First-principles data

At the DFT-LDA level, rhombohedral AlGa₂Y₂N₅ (space group No. 160) shows a cell volume (hexagonal axes, Z = 3) of 327.1 Å³.

According to PET-OMAD-S (machine-learned potential), orthorhombic Si₂GeSn (space group No. 40) has a unit cell volume of 382.2 Å³ and a number of formula units Z of 4.

According to r²SCAN, trigonal GaCr₃CN (space group No. 164) has a unit-cell volume of 129.1 Å³, a number of atoms in the cell of 12 and a volume per atom of 10.76 Å³.

At the r²SCAN level, orthorhombic Mg₃PN (space group No. 62) shows a cell volume of 288.4 Å³ and a number of formula units Z of 4.

At the PET-OMAD-S (machine-learned potential) level, WC-type tantalum monocarbide shows a cell volume V (Z = 1) of 22.64 Å³.

According to DFT-LDA, monoclinic ordered Sn₀.₅Si₀.₅STe (space group No. 6) has a unit cell volume of 144.4 Å³ and a number of atoms in the cell of 6.

According to optB86b-vdW, tetragonal CaLi₂SiS₄ (space group No. 121) has a unit cell volume of 305.3 Å³ and a number of formula units Z of 2.

At the r²SCAN level, orthorhombic RuTiZr (space group No. 74) shows a unit cell volume of 209.3 Å³ and a number of atoms in the cell of 12.